DFT results

| compound | space group | method | result |
|---|---|---|---|
| tetragonal ZrV₂N | P4/nmm, no. 129 | PBEsol | unit cell volume 101.9 Å³; number of formula units Z 2; volume per atom 12.74 Å³ |
| triclinic Li₂MnCrF₆ | P1, no. 1 | r2SCAN+U | conventional cell volume 112.9 Å³; number of formula units Z 1 |
| Ba11As4Se5 | C2 | r2SCAN | cell volume 2912 Å³; number of formula units Z 4 |
| rhombohedral Ir₄P₄TeSe₃ | R3, no. 146 | PBEsol | volume of the conventional unit cell (hexagonal axes) 602.9 Å³; number of atoms in the cell 36; volume per atom 16.75 Å³ |
| hexagonal CuSn | P6/mmm, no. 191 | LDA | volume of the unit cell 109.2 Å³; number of atoms in the cell 6 |
| orthorhombic NaInS₂ | Pna2₁, no. 33 | r2SCAN | volume of the conventional unit cell (16 atoms) 431.2 Å³ |
| monoclinic Cs₂Cu₂Cd₂SeS₃ | Cm, no. 8 | LDA | volume of the conventional unit cell 511.5 Å³; number of formula units Z 2 |
| orthorhombic V₆Cr₂Mo₃In | Immm, no. 71 | PBEsol | cell volume V (Z = 2) 329.3 Å³ |
| rhombohedral NaLuO₂ | R-3m, no. 166 | PBEsol | unit cell volume (hexagonal axes, 12 atoms) 156.1 Å³ |
| trigonal Cu₂CmBS₄ | P3₁21, no. 152 | r2SCAN | unit-cell volume 413.0 Å³; number of atoms in the cell 24 |
| rhombohedral Ga₂ZnGeO₆ | R3, no. 146 | PBEsol | conventional cell volume (hexagonal axes, Z = 3) 293.5 Å³; volume per atom 9.784 Å³ |
| trigonal AgCu₄Al₃ | P3m1, no. 156 | PBEsol | volume of the unit cell 109.2 Å³; number of formula units Z 1; volume per atom 13.65 Å³ |
| tetragonal BaRh₂GeAs | I4mm, no. 107 | r2SCAN | unit-cell volume (10 atoms) 216.4 Å³ |
| monoclinic PdPtB | P2/m, no. 10 | r2SCAN | volume of the conventional unit cell 77.41 Å³; number of formula units Z 2 |
| MoIr3Co2 | C2/m | MACE-MPA-0 (machine-learned potential) | unit cell volume 162.5 Å³; number of formula units Z 2; volume per atom 13.54 Å³ |
| orthorhombic magnesium silicon nitride | Pna2₁, no. 33 | r2SCAN | unit cell volume 341.4 Å³; number of formula units Z 8 |
| L21 Pd₂HfGa | - | HSE06 | unit-cell volume 260.5 Å³; number of atoms in the cell 16 |
| cubic CoGaGe | F-43m, no. 216 | PET-OMAD-S (machine-learned potential) | unit cell volume (Z = 4) 173.1 Å³; volume per atom 14.42 Å³ |
| monoclinic Bi₅Sb₃S₁₂ | Pm, no. 6 | PET-OMAD-S+D3(BJ) (machine-learned potential) | volume of the unit cell 450.6 Å³; number of formula units Z 1 |
| orthorhombic ScFe₂Si₂ | Pbcm, no. 57 | r2SCAN | conventional cell volume (Z = 4) 263.2 Å³ |
| Y2MgSiO6 | P21/c | r2SCAN0 | cell volume V 203.0 Å³; number of formula units Z 2; volume per atom 10.15 Å³ |
| tetragonal Pb₃ZrTi₂O₉ | P4mm, no. 99 | PBE | unit cell volume 215.5 Å³; number of formula units Z 1; volume per atom 14.37 Å³ |
| corundum (aluminium oxide) | - | r2SCAN+rVV10 | volume of the conventional unit cell (hexagonal axes) 253.8 Å³; number of formula units Z 6 |
| hexagonal CaNi₂Sn | P6₃/mmc, no. 194 | r2SCAN | unit cell volume (Z = 2) 157.7 Å³ |
| CsKWF6 | P42/mmc | WC | volume of the unit cell 340.9 Å³; number of formula units Z 2 |
| hexagonal dilithium peroxide | P-6m2, no. 187 | SG4 | cell volume (4 atoms) 32.98 Å³; volume per atom 8.246 Å³ |
| monoclinic In₂GaAl₂P₃Sb₂ | Cm, no. 8 | MACE-MPA-0 (machine-learned potential) | unit-cell volume (20 atoms) 520.4 Å³ |
| cubic MnZn | Pm-3m, no. 221 | LDA | volume of the unit cell 24.31 Å³; number of formula units Z 1 |
| Sr4BeCdP2As2 | Pm | MACE-MPA-0 (machine-learned potential) | cell volume V 285.5 Å³; number of formula units Z 1 |
| Sn3VO5 | Pmmn | r2SCAN+U+rVV10 | volume of the unit cell (36 atoms) 528.8 Å³ |
| h-scandium(III) nitride | P6₃/mmc, no. 194 | LDA | unit cell volume (Z = 2) 51.50 Å³ |
| orthorhombic LaHfNO₂ | Pmma, no. 51 | PBEsol | unit cell volume 138.1 Å³; number of atoms in the cell 10 |